First-principles data

Q: What does PBE give for ordered W0.5Mo0.5 in Cmmm?
A: The unit-cell volume (4 atoms) is 63.77 Å³.

Task: estimate the GFN1-xTB (tight binding) result for HfSi4C5 in R3m.
Answer: unit-cell volume (hexagonal axes) 367.9 Å³ and number of formula units Z 3

Task: estimate the r2SCAN result for Al4LaNb2 in I4/mmm.
Answer: unit-cell volume 271.5 Å³ and number of atoms in the cell 14

Q: What does PET-OMAD-S (machine-learned potential) give for InSc2Te in R3m?
A: The unit-cell volume (hexagonal axes, 12 atoms) is 292.7 Å³.

Q: What does PBEsol give for tetragonal zircon BiO4V in I41/amd?
A: The unit-cell volume is 342.0 Å³, the number of formula units Z is 4 and the volume per atom is 14.25 Å³.

Q: What does r2SCAN+rVV10 give for HS4Tl in P-1?
A: The unit-cell volume (Z = 2) is 288.2 Å³.

Task: estimate the PBEsol result for Co3Cu in P4/mmm.
Answer: unit-cell volume 42.54 Å³ and number of atoms in the cell 4

Q: What does r2SCAN give for WRh in P4/nmm?
A: The unit-cell volume (Z = 4) is 118.4 Å³ and the volume per atom is 14.80 Å³.

Task: estimate the r2SCAN result for BaInO in Pmma.
Answer: unit-cell volume (18 atoms) 416.3 Å³

Task: estimate the PBE result for P2Ru2Y in I4/mmm.
Answer: unit-cell volume (Z = 2) 157.3 Å³ and volume per atom 15.73 Å³

Task: estimate the r2SCAN result for BaNiS2Se2Sn in P4/nbm.
Answer: unit-cell volume 806.1 Å³ and number of atoms in the cell 28

Q: What does HSE06 give for La2MgS4 in Pnma?
A: The unit-cell volume is 791.6 Å³ and the number of atoms in the cell is 28.